Simulation summary

Na₄CdTeO₆ (C2, No. 5) by r2SCAN shifted to the HSE06 gap => index of refraction at 589 nm for light polarized perpendicular to the ab-plane 1.77, refractive index for 589 nm light polarised parallel to the b-axis 1.80, n (E ∥ a, λ = 589 nm) 1.80
BaMg₂PtGe (I4mm, No. 107) by r2SCAN meta-GGA => plasma frequency 3.89 eV, root-mean-square Fermi velocity 5.41 ×10⁵ m/s, ρλ 21.6 ×10⁻¹⁶ Ω m², smallest intraband plasma frequency 2.93 eV, largest principal plasma frequency 5.30 eV, resistivity–mean free path product along the best axis 14.9 ×10⁻¹⁶ Ω m²
In₀.₅₆₂₅Ga₀.₄₃₇₅As/In₀.₀₆₂₅Al₀.₆₈₇₅Ga₀.₂₅As₀.₅Sb₀.₅ heterojunction on In₀.₆₂₅Al₀.₃₇₅As(001) by HSE06 + spin-orbit coupling => band offset CBM(In₀.₀₆₂₅Al₀.₆₈₇₅Ga₀.₂₅As₀.₅Sb₀.₅) − CBM(In₀.₅₆₂₅Ga₀.₄₃₇₅As) 1.05 eV, band offset VBM(In₀.₅₆₂₅Ga₀.₄₃₇₅As) − VBM(In₀.₀₆₂₅Al₀.₆₈₇₅Ga₀.₂₅As₀.₅Sb₀.₅) -0.0495 eV, computed E_g(In₀.₅₆₂₅Ga₀.₄₃₇₅As) 0.540 eV, computed E_g(In₀.₀₆₂₅Al₀.₆₈₇₅Ga₀.₂₅As₀.₅Sb₀.₅) 1.54 eV
Ti (titanium) (R-3m, No. 166), (11-20) face, thickness t = 7.2 Å by HSE06 hybrid DFT (remark: doubtful: it includes the strain energy of another functional's geometry) => surface energy γ 2.02 J m⁻²; vs lab value: Ti (phase not stated): mean surface energy = 1.7 J/m² (high temperature, printed temperature unit doubtful)
CrFeIr2 (Pmmm) by r2SCAN meta-GGA => interband ε_2 at 0.5 eV 65, interband ε_2 at 0.75 eV 60, interband ε_2 at 1 eV 57, interband ε_2 at 1.25 eV 56, interband ε_2 at 1.5 eV 51, interband ε_2 at 2 eV 40
Ba2Sr2P2O (I4/mmm) by r2SCAN+rVV10 => Sr–O nearest-neighbor distance 2.43 Å, Ba–O nearest-neighbor distance 2.90 Å, Sr–P nearest-neighbor distance 3.26 Å
brownmillerite barium indate, conduction electrons by HSE06 + spin-orbit coupling => maximum power factor per unit relaxation time (PF/τ) at 300 K 2.2 ×10¹⁰ W/(m K² s), maximum power factor per unit relaxation time (PF/τ) at 600 K 6.1 ×10¹⁰ W/(m K² s), maximum power factor per unit relaxation time (PF/τ) at 900 K 11 ×10¹⁰ W/(m K² s)
Fe₃SnGe₂ (P6/mmm, No. 191) by r2SCAN meta-GGA => maximum spin moment within an atomic sphere 2.42 μ_B